DFT results

DFT-PBEsol predicts that GaAlNP in P3m1 has a unit cell volume (Z = 2) of 121.2 Å³ and a volume per atom of 15.15 Å³.